Calculated properties

CsTaNiS3 (cesium tantalum nickel sulfide) (space group P2_1/m, monoclinic) by r2SCAN -> Ni quadrupolar coupling magnitude 9.08 MHz, highest ν_NQR(Ni) 4.74 MHz, Ta-site V_zz -14.4 ×10²¹ V/m², (V_xx − V_yy)/V_zz at the Ta site 0.46, Ta quadrupolar coupling magnitude 1106 MHz, highest ν_NQR(Ta) 232 MHz
CaYAgSe3 (calcium yttrium silver selenide) (space group P2_1/m, monoclinic) by HSE06+SOC -> intrinsic carrier conc. (T = 900 K) 6e+15 cm⁻³